First-principles data

Formula, Symmetry, Theory, Result
In5MgNi6, #71, r2SCAN, mean Bader basin volume (Mg) 5.5 Å³; mean Bader basin volume (Ni) 14.8 Å³; mean Bader basin volume (In) 16.9 Å³
C16H28N6O18P4Zn2, P-1, r²SCAN+rVV10, mean Bader basin volume (N) 11.6 Å³; mean Bader basin volume (H) 4.4 Å³; mean Bader basin volume (Zn) 10.0 Å³; mean Bader basin volume (C) 8.4 Å³; mean Bader basin volume (P) 3.5 Å³; mean Bader basin volume (O) 16.3 Å³
CeCl6Na2Rb, #146, r²SCAN+U, mean Bader basin volume (Rb) 28.8 Å³; mean Bader basin volume (Na) 9.5 Å³; mean Bader basin volume (Ce) 20.8 Å³; mean Bader basin volume (Cl) 37.3 Å³
NiMn2N2, C2/m, r2SCAN, mean Bader basin volume (Ni) 12.1 Å³; mean Bader basin volume (Mn) 10.6 Å³; mean Bader basin volume (N) 10.8 Å³
K2BaCaCl6, P21/c, r²SCAN+rVV10, mean Bader basin volume (K) 22.0 Å³; mean Bader basin volume (Ba) 27.2 Å³; mean Bader basin volume (Ca) 13.0 Å³; mean Bader basin volume (Cl) 37.4 Å³
Co8Hf2TaZr, #160, r2SCAN, mean Bader basin volume (Hf) 13.5 Å³; mean Bader basin volume (Zr) 13.0 Å³; mean Bader basin volume (Ta) 15.6 Å³; mean Bader basin volume (Co) 13.3 Å³
Mo2TcSe4, P-1, r2SCAN, mean Bader basin volume (Mo) 13.5 Å³; mean Bader basin volume (Tc) 14.4 Å³; mean Bader basin volume (Se) 28.2 Å³
Li2NpScSe4, #10, r2SCAN, mean Bader basin volume (Li) 4.1 Å³; mean Bader basin volume (Sc) 11.1 Å³; mean Bader basin volume (Np) 21.2 Å³; mean Bader basin volume (Se) 35.2 Å³
Sn4Ti5, #193, r2SCAN, mean Bader basin volume (Ti) 12.7 Å³; mean Bader basin volume (Sn) 26.9 Å³
CaMn2Sb2, #164, r²SCAN+rVV10, mean Bader basin volume (Ca) 14.9 Å³; mean Bader basin volume (Mn) 16.7 Å³; mean Bader basin volume (Sb) 40.7 Å³
O12V5, #5, r²SCAN+U, mean Bader basin volume (V) 6.5 Å³; mean Bader basin volume (O) 13.6 Å³
KAg3Se2, C2/m, r2SCAN, mean Bader basin volume (K) 22.4 Å³; mean Bader basin volume (Ag) 19.8 Å³; mean Bader basin volume (Se) 31.7 Å³
Pd6VZn5, #65, r2SCAN, mean Bader basin volume (V) 10.5 Å³; mean Bader basin volume (Pd) 17.0 Å³; mean Bader basin volume (Zn) 11.4 Å³
As2LuNi4, #136, r2SCAN, mean Bader basin volume (Lu) 13.6 Å³; mean Bader basin volume (Ni) 11.7 Å³; mean Bader basin volume (As) 17.1 Å³
Ga3V5, #140, r2SCAN, mean Bader basin volume (V) 12.1 Å³; mean Bader basin volume (Ga) 17.4 Å³
Ca3CdN, #221, r2SCAN, mean Bader basin volume (Ca) 15.3 Å³; mean Bader basin volume (Cd) 51.8 Å³; mean Bader basin volume (N) 21.5 Å³
Mo3Ta4W, #47, r2SCAN, mean Bader basin volume (Ta) 15.3 Å³; mean Bader basin volume (W) 19.2 Å³; mean Bader basin volume (Mo) 17.7 Å³
AgLa3Pt8, #160, r2SCAN, mean Bader basin volume (La) 19.2 Å³; mean Bader basin volume (Pt) 19.5 Å³; mean Bader basin volume (Ag) 18.6 Å³
GaHfS, #129, r2SCAN, mean Bader basin volume (Ga) 18.1 Å³; mean Bader basin volume (Hf) 13.5 Å³; mean Bader basin volume (S) 20.6 Å³
Ir2O12Sr7Yb, #155, r2SCAN, mean Bader basin volume (Sr) 16.3 Å³; mean Bader basin volume (Yb) 13.5 Å³; mean Bader basin volume (Ir) 12.3 Å³; mean Bader basin volume (O) 13.9 Å³
S3V, #11, r²SCAN+rVV10, mean Bader basin volume (V) 8.9 Å³; mean Bader basin volume (S) 20.8 Å³
Ga3La3RhSn2, #189, r2SCAN, mean Bader basin volume (La) 23.6 Å³; mean Bader basin volume (Rh) 22.9 Å³; mean Bader basin volume (Ga) 21.1 Å³; mean Bader basin volume (Sn) 33.2 Å³
CaGaZn2, #38, r2SCAN, mean Bader basin volume (Ca) 13.8 Å³; mean Bader basin volume (Zn) 19.5 Å³; mean Bader basin volume (Ga) 22.7 Å³
Nb6NiRh, #200, r2SCAN, mean Bader basin volume (Nb) 16.0 Å³; mean Bader basin volume (Ni) 16.7 Å³; mean Bader basin volume (Rh) 20.9 Å³
AuSbYb, #186, r2SCAN, mean Bader basin volume (Yb) 16.9 Å³; mean Bader basin volume (Au) 26.6 Å³; mean Bader basin volume (Sb) 28.8 Å³
AsBiKRbZn2, #156, r²SCAN+rVV10, mean Bader basin volume (Rb) 29.8 Å³; mean Bader basin volume (K) 22.4 Å³; mean Bader basin volume (Zn) 22.6 Å³; mean Bader basin volume (Bi) 45.5 Å³; mean Bader basin volume (As) 39.5 Å³
Al4MnNiY2, #38, r2SCAN, mean Bader basin volume (Y) 16.2 Å³; mean Bader basin volume (Mn) 23.3 Å³; mean Bader basin volume (Ni) 25.1 Å³; mean Bader basin volume (Al) 16.7 Å³
Al4Ge9La17N33, #216, r2SCAN, mean Bader basin volume (La) 19.9 Å³; mean Bader basin volume (Al) 3.9 Å³; mean Bader basin volume (Ge) 8.6 Å³; mean Bader basin volume (N) 16.0 Å³
La6AsO12, R-3, r2SCAN, mean Bader basin volume (La) 19.0 Å³; mean Bader basin volume (As) 6.4 Å³; mean Bader basin volume (O) 15.0 Å³
BiFeOTe2, #1, r2SCAN, mean Bader basin volume (Bi) 22.4 Å³; mean Bader basin volume (Fe) 12.8 Å³; mean Bader basin volume (O) 13.3 Å³; mean Bader basin volume (Te) 33.8 Å³
AuFe3Pd4, #51, r2SCAN, mean Bader basin volume (Fe) 11.2 Å³; mean Bader basin volume (Pd) 16.1 Å³; mean Bader basin volume (Au) 17.4 Å³
CsMgS3Tm, #63, r²SCAN+rVV10, mean Bader basin volume (Cs) 37.4 Å³; mean Bader basin volume (Tm) 14.5 Å³; mean Bader basin volume (Mg) 5.8 Å³; mean Bader basin volume (S) 35.2 Å³